rhombohedral TiW₂Nb₃C₃ (R3) | HSE12 | volume of the conventional unit cell (hexagonal axes): 352.2 Å³ | number of formula units Z: 3
rhombohedral GaAu₂Sb (R-3m) | PET-OMAD-S (machine-learned potential) (remark: doubtful: it relaxed to a cell whose proportions differ from the given one's by over 8%) | cell volume V (hexagonal axes, Z = 3): 240.2 Å³ | volume per atom: 20.01 Å³
fergusonite yttrium niobate (C2/c) | DFT-r2SCAN | unit-cell volume: 295.4 Å³ | number of atoms in the cell: 24 | volume per atom: 12.31 Å³
monoclinic ZrPt₂Se₆ (C2/m) | PET-MAD-S 1.6+D3(BJ) (machine-learned potential) | volume of the unit cell: 403.7 Å³ | number of formula units Z: 2
triclinic C₂₀H₁₄CuO₁₀ (P-1) | r2SCAN+rVV10 | unit cell volume (45 atoms): 409.5 Å³ | volume per atom: 9.100 Å³
trigonal Cs₂PtC₂ (P-3m1) | PET-MAD-S 1.6 (machine-learned potential) | cell volume V (5 atoms): 144.9 Å³
Heusler-type trimanganese silicide | rev-vdW-DF2 | volume of the unit cell: 174.6 Å³ | number of formula units Z: 4
monoclinic Cd₂SnGeAs₄ (C2) | DFT-PBEsol | conventional cell volume: 422.6 Å³ | number of formula units Z: 2 | volume per atom: 26.41 Å³
BaSr2O3 (P-3m1) | r2SCAN0 | conventional cell volume: 109.5 Å³ | number of atoms in the cell: 6
hexagonal InCu (P6₃/mmc) | HSE03 | volume of the conventional unit cell: 77.15 Å³ | number of atoms in the cell: 4
monoclinic ordered Sr₀.₅Ba₀.₅O₂ (C2/m) | AM05 | unit-cell volume: 181.1 Å³ | number of atoms in the cell: 12
triclinic MgTlAlSeTe₃ (P1) | DFT-HSE06 | conventional cell volume (Z = 1): 229.5 Å³ | volume per atom: 32.78 Å³